Computed values

Calculations on MgCd₃O₄ in P-43m, cubic with RPBE yield a volume of the unit cell of 130.0 Å³ and a number of formula units Z of 1.

With optPBE-vdW, we obtain for PtAu₈ in I4/mmm, tetragonal a conventional cell volume (18 atoms) of 323.3 Å³.

Calculations on PbH₂S₂ in P-3m1, trigonal with r2SCAN+rVV10+SOC yield a cell volume V of 103.6 Å³ and a number of formula units Z of 1.

Calculations on Co₃AlNi₂ in P3m1, trigonal with r²SCAN yield a unit-cell volume (Z = 1) of 66.82 Å³.

Calculations on AgAuS in Fddd, orthorhombic with PET-OMat-S (machine-learned potential) yield a cell volume V of 1038 Å³ and a number of atoms in the cell of 48.

With vdW-DF3-opt2, we obtain for KHgCl₃ in Pm-3m, cubic a unit-cell volume of 145.5 Å³ and a number of formula units Z of 1.

Calculations on MgCdZnO3 in P63mc with PET-OMAD-S (machine-learned potential) yield a cell volume (Z = 2) of 158.4 Å³ and a volume per atom of 13.20 Å³.

Calculations on CdMgTe₂ in P3m1, trigonal with PBE yield a unit-cell volume of 141.7 Å³ and a number of formula units Z of 1.

With HSE06, we obtain for Nb₅Pb in Cmmm, orthorhombic a conventional cell volume (Z = 2) of 223.8 Å³.

Calculations on InGaAl₂AsPSb₂ in P1, triclinic with SCAN+rVV10 yield a unit cell volume of 209.9 Å³, a number of formula units Z of 1 and a volume per atom of 26.24 Å³.

Calculations on In in Im-3m, cubic with PET-OMat-S (machine-learned potential) yield a volume of the conventional unit cell (2 atoms) of 55.31 Å³.

With r2SCAN0, we obtain for LaNi₁₂B₆ in Cmc2₁, orthorhombic a cell volume of 760.8 Å³ and a number of atoms in the cell of 76.

Calculations on BeB₂S₄ in Pc, monoclinic with r²SCAN yield a volume of the unit cell (14 atoms) of 200.1 Å³ and a volume per atom of 14.29 Å³.

Calculations on Cu2ZnTiS4 in I-42m with HSEsol yield a unit cell volume of 296.6 Å³ and a number of formula units Z of 2.

With PBEsol, we obtain for Sr₃CaO₄ in Pm-3m, cubic a volume of the conventional unit cell of 128.5 Å³ and a number of formula units Z of 1.

Calculations on Cs₂LiAgCl₄ in P4mm, tetragonal with PBE yield a unit cell volume (Z = 1) of 250.3 Å³ and a volume per atom of 31.29 Å³.